Within r²SCAN+rVV10, C12H12CoN8 in P2_1/c is found to have a unit cell volume of 598.6 Å³, a number of atoms in the cell of 66 and a volume per atom of 9.070 Å³.
Within r²SCANh, BaCl2O6 in Fdd2 is found to have a unit cell volume of 1216 Å³ and a number of atoms in the cell of 72.
Hg2ZnTeS2 in Cmc21 was studied in r²SCAN+rVV10, where its cell volume V equals 626.4 Å³ and its number of atoms in the cell equals 24.
Within r²SCAN, Pt3AgF16 in P-1 is found to have a cell volume (20 atoms) of 275.0 Å³.
Within PET-MAD-S 1.6 (machine-learned potential), Ge2SSe3 in C2 is found to have a unit-cell volume (12 atoms) of 325.2 Å³ and a volume per atom of 27.10 Å³.
Cu2Sr2SSeF2 in P4mm was studied in SevenNet-l3i5 (machine-learned potential), where its cell volume V (8 atoms) equals 143.3 Å³.
ZrTiFe2Ir2Al2 in P-4m2 was studied in r²SCAN, where its conventional cell volume (8 atoms) equals 111.7 Å³.
Within AM05, Nb2O5 in C2/m (remark: doubtful: a label or description may not fit the structure that was computed) is found to have a unit cell volume of 243.9 Å³, a number of atoms in the cell of 14 and a volume per atom of 17.42 Å³.